Computed values

NaNpSn2Cl8 (space group P-1, triclinic) by r2SCAN+rVV10 -> hull distance 73 meV atom⁻¹, cohesion energy 3.70 eV atom⁻¹, theoretical density 3.75 g cm⁻³, energy of formation including the spin-orbit interaction -1.717 eV atom⁻¹
MgCdZn2S4 (space group P-42m), -2% biaxial strain in the (001) plane by PBEsol -> frequency of the lowest Γ-point optical mode (negative values denote imaginary frequencies) 65.75 cm-1
gahnite (zinc aluminate) by r2SCAN -> Frohlich parameter (hole) 3.5, electron polaron coupling constant α 1.5
Zr2GeP3 (space group P-4m2) by r2SCAN -> mean atomic volume 17.4 A^3/atom
CaAuSn (space group Imm2) by r2SCAN -> ħω_p 3.5 eV, square root of the mean-square Fermi velocity 0.55 ×10⁶ m/s, electronic density of states N(EF) for both spin directions 0.37 per eV per atom, dimensionless electron–phonon coupling (EPC) strength λ 0.43, λtr 0.41, median phonon energy weighted by α_tr²F(ω)/ω 8.8 meV
scandium vanadate (space group Cmcm, orthorhombic) by r2SCAN -> phonon free energy Fph(50 K) 75 meV atom⁻¹, phonon free energy Fph(100 K) 74 meV atom⁻¹, phonon free energy Fph(200 K) 66 meV atom⁻¹, phonon free energy Fph(298 K) 52 meV atom⁻¹, phonon free energy Fph(600 K) -28 meV atom⁻¹, phonon free energy Fph(1000 K) -187 meV atom⁻¹
Ti3Pd5 (space group P4/mmm) by r2SCAN -> Re εr at 633 nm wavelength 13, Im(ε) at 633 nm 18
ZnAl2GeO6 (space group R3) by PBEsol -> theoretical density 5.213 g cm⁻³, mean nearest-neighbour (NN) spacing 1.881 Å, lattice constant a 4.896 Å, length of lattice vector c 13.25 Å, average of the 6 shortest interatomic distances from the Al site 1.926 Å